tetragonal NaLiGa₂Te₄ (I4̄)
functional: r²SCAN
D_calc: 4.36 g/cm³
formation energy with respect to competing phases: 18 meV atom⁻¹
cohesive energy per atom: 2.89 eV atom⁻¹

CsCl (F-43m)
functional: GW (G0W0 from PBE)
calculated Eg (direct): 7.539 eV
observed: CsCl (Pm-3m): band gap 8.1 eV